HPPdTh in P-6m2
functional: r2SCAN
hull distance: 0.0 meV atom⁻¹
cohesive energy: 5.02 eV/atom
DOS at the Fermi level: 0.14 per eV per atom
Sommerfeld constant without mass enhancement: 1.32 mJ/(mol K²)
volumetric mass density: 9.85 g/cm3
formation energy per atom including spin-orbit coupling: -1.075 eV/atom

Fe4Ni15Ti in P4/mmm
functional: r2SCAN
hull distance: 14 meV atom⁻¹
cohesive energy: 4.84 eV/atom
DOS at the Fermi level: 0.59 per eV per atom
Sommerfeld constant without mass enhancement: 28.0 mJ/(mol K²)
volumetric mass density: 8.72 g/cm3

Ir2Sc3Si4 in C2/m
functional: r2SCAN
hull distance: 47 meV atom⁻¹
cohesive energy: 5.99 eV/atom
DOS at the Fermi level: 0.46 per eV per atom
Sommerfeld constant without mass enhancement: 9.90 mJ/(mol K²)
volumetric mass density: 7.07 g/cm3
formation energy per atom including spin-orbit coupling: -0.978 eV/atom

MnScW in Imma
functional: r2SCAN
hull distance: 115 meV atom⁻¹
cohesive energy: 5.03 eV/atom
DOS at the Fermi level: 0.79 per eV per atom
Sommerfeld constant without mass enhancement: 5.55 mJ/(mol K²)
volumetric mass density: 9.31 g/cm3
formation energy per atom including spin-orbit coupling: 0.054 eV/atom